{"formula": "tetragonal CdK2I2F2", "sg": "I4/mmm", "xc": "vdW-DF3-opt2", "cell volume V [Å³]": 368.6, "number of atoms in the cell": 14, "volume per atom [Å³]": 26.33}